First-principles data

With r²SCAN, we obtain for SrIn3 intermetallic (space group P63/mmc) a Cv(50 K) of 63.6 J/(mol K), a Cv(100 K) of 88.0 J/(mol K), a Cv(200 K) of 96.4 J/(mol K), a Cv(298 K) of 98.4 J/(mol K), a Cv(600 K) of 99.6 J/(mol K) and a Cv(1000 K) of 99.6 J/(mol K).
Calculations on Zn3Se2S (space group Cc) with r²SCAN yield a Cv(50 K) of 44.4 J/(mol K), a Cv(100 K) of 91.8 J/(mol K), a Cv(200 K) of 129.0 J/(mol K), a Cv(298 K) of 139.8 J/(mol K), a Cv(600 K) of 147.0 J/(mol K) and a Cv(1000 K) of 148.8 J/(mol K).
With r²SCAN, we obtain for lithium lanthanum yttrium selenide (Li3LaY2Se6) (space group C2/m) a Cv(50 K) of 106 J/(mol K), a Cv(100 K) of 214 J/(mol K), a Cv(200 K) of 272 J/(mol K), a Cv(298 K) of 287 J/(mol K), a Cv(600 K) of 296 J/(mol K) and a Cv(1000 K) of 298 J/(mol K).
With r2SCAN+rVV10, we obtain for Sr3P4 (space group Fdd2) a Cv(50 K) of 46.9 J/(mol K), a Cv(100 K) of 103.6 J/(mol K), a Cv(200 K) of 147.7 J/(mol K), a Cv(298 K) of 161.0 J/(mol K), a Cv(600 K) of 170.8 J/(mol K) and a Cv(1000 K) of 173.6 J/(mol K).
With r²SCAN, we obtain for rubidium copper oxide (RbCuO2) (space group Cmcm) a Cv(50 K) of 26.0 J/(mol K), a Cv(100 K) of 46.0 J/(mol K), a Cv(200 K) of 67.2 J/(mol K), a Cv(298 K) of 79.6 J/(mol K), a Cv(600 K) of 93.6 J/(mol K) and a Cv(1000 K) of 97.2 J/(mol K).
With r2SCAN+rVV10, we obtain for SrH4P2O4 (space group C2/c) a Cv(50 K) of 30 J/(mol K), a Cv(100 K) of 75 J/(mol K), a Cv(200 K) of 118 J/(mol K), a Cv(298 K) of 145 J/(mol K), a Cv(600 K) of 202 J/(mol K) and a Cv(1000 K) of 236 J/(mol K).
With r2SCAN+U, we obtain for barium iron tungsten oxide (Ba3Fe2WO9) (space group P63mc) a Cv(50 K) of 68 J/(mol K), a Cv(100 K) of 153 J/(mol K), a Cv(200 K) of 255 J/(mol K), a Cv(298 K) of 304 J/(mol K), a Cv(600 K) of 352 J/(mol K) and a Cv(1000 K) of 366 J/(mol K).
Calculations on fangite (Tl3AsS4) with r2SCAN+rVV10 yield a Cv(50 K) of 97.6 J/(mol K), a Cv(100 K) of 140.8 J/(mol K), a Cv(200 K) of 175.2 J/(mol K), a Cv(298 K) of 187.2 J/(mol K), a Cv(600 K) of 196.0 J/(mol K) and a Cv(1000 K) of 198.4 J/(mol K).
With r²SCAN, we obtain for Ni2AuSn4 intermetallic (space group R-3m) a Cv(50 K) of 70.7 J/(mol K), a Cv(100 K) of 130.2 J/(mol K), a Cv(200 K) of 161.0 J/(mol K), a Cv(298 K) of 168.0 J/(mol K), a Cv(600 K) of 172.9 J/(mol K) and a Cv(1000 K) of 174.3 J/(mol K).
With r2SCAN+rVV10, we obtain for Cs2Rb2ZnBi2 intermetallic (space group R-3m) a Cv(50 K) of 134.4 J/(mol K), a Cv(100 K) of 159.6 J/(mol K), a Cv(200 K) of 170.1 J/(mol K), a Cv(298 K) of 172.2 J/(mol K), a Cv(600 K) of 174.3 J/(mol K) and a Cv(1000 K) of 174.3 J/(mol K).
With r²SCAN, we obtain for ordered Ba1.5Ca0.5Si (space group Ibam) a Cv(50 K) of 35.4 J/(mol K), a Cv(100 K) of 57.0 J/(mol K), a Cv(200 K) of 69.3 J/(mol K), a Cv(298 K) of 72.3 J/(mol K), a Cv(600 K) of 74.1 J/(mol K) and a Cv(1000 K) of 74.7 J/(mol K).
With r2SCAN+U, we obtain for strontium calcium manganese oxide (Sr4Ca3MnO8) (space group R-3m) a Cv(50 K) of 62 J/(mol K), a Cv(100 K) of 173 J/(mol K), a Cv(200 K) of 302 J/(mol K), a Cv(298 K) of 349 J/(mol K), a Cv(600 K) of 386 J/(mol K) and a Cv(1000 K) of 394 J/(mol K).
With r²SCAN, we obtain for In2O5P (space group P-1) a Cv(50 K) of 25.6 J/(mol K), a Cv(100 K) of 63.2 J/(mol K), a Cv(200 K) of 112.0 J/(mol K), a Cv(298 K) of 140.8 J/(mol K), a Cv(600 K) of 177.6 J/(mol K) and a Cv(1000 K) of 190.4 J/(mol K).
With r²SCAN, we obtain for lithium neodymium iridium oxide (LiNd2IrO6) (space group P21/c) a Cv(50 K) of 35 J/(mol K), a Cv(100 K) of 83 J/(mol K), a Cv(200 K) of 159 J/(mol K), a Cv(298 K) of 197 J/(mol K), a Cv(600 K) of 234 J/(mol K) and a Cv(1000 K) of 244 J/(mol K).
With r²SCAN, we obtain for NiSiTe (space group Pca21) a Cv(50 K) of 14.7 J/(mol K), a Cv(100 K) of 39.6 J/(mol K), a Cv(200 K) of 61.8 J/(mol K), a Cv(298 K) of 68.4 J/(mol K), a Cv(600 K) of 73.2 J/(mol K) and a Cv(1000 K) of 74.1 J/(mol K).
With r²SCAN, we obtain for KLi4Pd3F12 (space group Im-3) a Cv(50 K) of 66 J/(mol K), a Cv(100 K) of 192 J/(mol K), a Cv(200 K) of 356 J/(mol K), a Cv(298 K) of 422 J/(mol K), a Cv(600 K) of 478 J/(mol K) and a Cv(1000 K) of 490 J/(mol K).